NaRhSe₂ (space group R3m, rhombohedral)
functional: DFT-PBEsol
second-order elastic constant C13: 37.80 GPa
second-order elastic constant C33: 72.69 GPa
second-order elastic constant C44: 13.54 GPa
ν_VRH: 0.329

BaF₅Lu (space group P4/mmm, tetragonal)
functional: DFT-PBEsol
second-order elastic constant C13: 57.47 GPa
second-order elastic constant C33: 132.8 GPa
second-order elastic constant C44: 44.21 GPa
ν_VRH: 0.278
v_L (polycrystal): 4.805 km/s
isotropic aggregate V_S: 2.664 km/s